DFT results

film of Ta$_2$O$_5$(100) [C2/c] on WS$_2$(0001) [P6$_3$/mmc] / r2SCAN+rVV10 / W$_{sep}$: 0.38 J/m2 / minimum interfacial distance: 2.96 Å / interface dipole Δ: 0.13 eV
cubic Y$_4$SiS$_3$ in Pm$\bar{3}$m / r2SCAN / density of electronic states at ε$_F$: 0.30 per eV per atom
monoclinic Rb$_2$Zn$_2$O$_3$ in C2/m / r2SCAN shifted to the HSE06 gap / static refractive index n(0): 1.82 / clamped-ion dielectric permittivity ε(∞): 3.32 / n at 589 nm: 1.87 / optical birefringence (λ → ∞): 0.046 / refractive-index anisotropy at 589 nm: 0.064 / Abbe no.: 19
tetragonal Nb$_7$PdSe in P4/nmm / rev-vdW-DF2 / atomic volume: 17.9 Å3/atom
tetragonal Sn$_2$AsSe in I4$_1$/amd / r2SCAN+rVV10 / normalized first moment of the occupied As 4p projected density of states about E$_F$: -3.34 eV / Se 4p electron count per atom (filled states): 4.5 / normalized first moment of the occupied Se 4p projected density of states about E$_F$: -3.53 eV
HoAgTe2 in P-421m / r2SCAN and r2SCAN+rVV10 (remark: signs depend on the cell's orientation) / Pockels coefficient r$_{41}$: 1.16 pm/V / Pockels coefficient r$_{63}$: 0.27 pm/V
Mg2In3Sn3 in Pmmm, (112) surface, ending in Mg2In3Sn3 over Mg2In3Sn3 / r2SCAN / E$_{vac}$ − E$_F$: 3.96 eV
La2NiIr in Amm2 / r2SCAN / La 5d electron count per atom (filled states): 2.2 / normalized first moment of the occupied La 5d projected density of states about E$_F$: -2.36 eV / La 4f electron count per atom (filled states): 0.2 / normalized first moment of the occupied La 4f projected density of states about E$_F$: -1.80 eV / Ni 3d electron count per atom (filled states): 8.9 / normalized first moment of the occupied Ni 3d projected density of states about E$_F$: -1.65 eV
monoclinic BaRuO$_3$ in P2$_1$/m / HSEsol / calculated minimum vertical band gap: 1.481 eV / shear modulus (VRH average): 66.54 GPa / E$_{Hill}$: 172.8 GPa / Voigt-Reuss-Hill Poisson ratio ν$_{VRH}$: 0.298 / isotropic aggregate V$_P$: 5.700 km/s / polycrystalline shear wave velocity: 3.057 km/s
orthorhombic SrZn$_3$Al$_2$ in Cmcm / r2SCAN / bare Drude plasma energy: 4.08 eV / lowest bare plasma energy over all polarisations: 2.65 eV / ħω of the lowest plasmon: 11.67 eV / −ε′/ε″ (633 nm): 0.21 / solar absorptivity of the opaque material: 33 % / fraction of daylight transmitted by a 10-nm-thick film: 12 %
Fe2BP3O12 in P63/m, at 300 K / r2SCAN+U / wavenumber below which vibrational modes carry 50% of the heat current: 63 1/cm / wavenumber below which vibrational modes carry 90% of the heat current: 137 1/cm
Ag4Zn5Ga2 in C2/m / r2SCAN / bulk resistivity times mean free path along the axis where the product is largest: 12.5 ×10⁻¹⁶ Ω m²
hexagonal YGaO$_3$ in P6$_3$cm / r2SCANh / atomic volume: 12.2 Å3/atom
film of MgF$_2$(101) [P4$_2$/mnm] on GeO$_2$(100) [P4$_2$/mnm] / r2SCAN+rVV10 / W$_{sep}$: 1.86 J/m2 / minimum interfacial distance: 1.99 Å / interface dipole Δ: -1.72 eV
rhombohedral Y$_3$AlO$_6$ in R$\bar{3}$, at T = 600 K / r2SCAN / cubic-to-harmonic force ratio in percent at classical thermal displacements: 18 / four-phonon share of heat-carrying phonon scattering in per cent: 4 / tunnelling contribution as a percentage of thermal conductivity: 16
Pd2AuGa2 in P4/mbm / r2SCAN / real relative permittivity (n² − k²) at 633 nm: 1.3 / ε″(633 nm): 17
cubic Ca$_2$Nb$_2$O$_7$ in Fd$\bar{3}$m, $\mathrm{In_{Ca}}$ defect, 1 out of 8 / r2SCAN / cell parameter a: 10.42 Å / mean dopant–neighbour distance over the 2 closest atoms: 2.030 Å / ΔV$_{atom}$/V$_{atom}$: -0.345 %
monoclinic La$_2$MgTiO$_6$ in P2$_1$/c / PBE / formation energy: -3.25 eV/atom
rhombohedral PdAg$_2$Sn$_4$ in R$\bar{3}$m, fixed PdCu$_2$Sn$_4$ cell / PBEsol / lowest zone-centre optic mode frequency (negative when imaginary): 51.07 1/cm
ScVNi2Sn2 in R3m, (11-20) surface, no spin / r2SCAN / E$_{vac}$ − E$_F$: 4.25 eV
monoclinic PtGeSeS$_2$ in C2/m / r2SCAN+rVV10 / root-mean-square displacement of platinum atoms along a at 298 K: 0.126 Å / u$_{rms}$(Pt) along b at 298 K: 0.077 Å / rms displacement of Pt along c at 298 K: 0.093 Å / root-mean-square displacement of germanium atoms along a at 298 K: 0.136 Å / u$_{rms}$(Ge) along b at 298 K: 0.085 Å / rms displacement of Ge along c at 298 K: 0.102 Å
rhombohedral Ti$_4$AlC$_2$N$_3$ in R3m / LDA (remark: doubtful: it includes the strain energy of another functional's geometry) / formation energy: -1.69 eV/atom
orthorhombic Nd$_2$BeBO$_2$ in Immm / r2SCAN / formation energy: -1.80 eV/atom
film of Ta$_2$Se(001) [P4/nmm] on HgCdTe$_2$(001) [P$\bar{4}$m2] [zincblende (100)] / r2SCAN+rVV10 / minimum interfacial distance: 3.11 Å / interface dipole Δ: -0.466 eV